DFT results

Q: What does r²SCAN give for Hf$_2$ZrIrCu$_2$Al$_3$ (space group Amm2)?
A: The energy above hull is 2 meV/atom, the cohesive energy is 5.55 eV/atom, the states at Fermi level is 0.65 per eV per atom, the unenhanced Sommerfeld coefficient is 13.68 mJ/(mol K²), the density is 9.44 g/cm³ and the formation energy with spin-orbit coupling is -0.651 eV/atom.

Task: estimate the r2SCAN+rVV10 result for AgCd$_2$GaSe$_2$S$_2$ (space group Pm).
Answer: energy above hull 114 meV/atom, cohesive energy 3.11 eV/atom, states at Fermi level 0.04 per eV per atom, unenhanced Sommerfeld coefficient 0.80 mJ/(mol K²) and density 5.18 g/cm³

Q: What does r²SCAN give for La$_4$In$_5$ (space group P6$_3$/mcm)?
A: The energy above hull is 109 meV/atom, the cohesive energy is 3.64 eV/atom, the states at Fermi level is 0.79 per eV per atom, the unenhanced Sommerfeld coefficient is 16.83 mJ/(mol K²) and the density is 6.81 g/cm³.

Task: estimate the PBEsol+DMFT result for the (100) surface of LaNi$_2$SnP (space group P4/nmm) (d$_{slab}$ = 6.4 Å).
Answer: electronic heat capacity coefficient γ 7.160 mJ/(mol K²)